DFT results

Task: estimate the PBEsol result for Y2TiCoO6 [Fm-3m].
Answer: volume of the unit cell (Z = 4) 427.5 Å³

Q: What does mBEEF give for AgSbSe3 [Cmcm]?
A: The volume of the unit cell is 511.1 Å³ and the number of atoms in the cell is 20.